{"compound": "strontium ruthenium boride Sr2Ru7B8", "space_group": "P4_2/m, No. 84", "method": "r2SCAN meta-GGA", "remark": "metallic, and in good metals electrons carry most of the heat", "bulk over shear modulus": 1.84, "longitudinal sound speed [km/s]": 6.81, "transverse sound speed [km/s]": 3.82, "mean sound speed [km/s]": 4.25, "Debye temperature [K]": 547, "minimum lattice thermal conductivity [W/(m K)]": 1.5}
{"compound": "Sr2Ir2In3Sn", "space_group": "Cm", "method": "r2SCAN meta-GGA", "remark": "metallic, and in good metals electrons carry most of the heat", "bulk over shear modulus": 1.92, "longitudinal sound speed [km/s]": 3.49, "transverse sound speed [km/s]": 1.94, "mean sound speed [km/s]": 2.16, "Debye temperature [K]": 221, "minimum lattice thermal conductivity [W/(m K)]": 0.49}